Calculated properties

Within r2SCAN+rVV10, monolayer Bi2Te3 on Cu(111) is found to have an unrelaxed work of separation W_sep of 1.14 J/m^2, a vertical distance between the monolayer and the surface of 2.29 Å, a WF of the contact of 4.94 eV and a VL shift on addition of the two-dimensional layer of -0.629 eV.

Within r²SCAN, Nb2PtCu intermetallic in I4/mmm, No. 139 is found to have a ρ_calc of 11.86 g/cm³, a mean distance to the closest neighbouring atom of 2.761 Å, a lattice constant a of 3.905 Å, a c-axis lattice parameter of 8.160 Å and a mean bond length between the Cu site and its 12 nearest neighbours of 2.803 Å.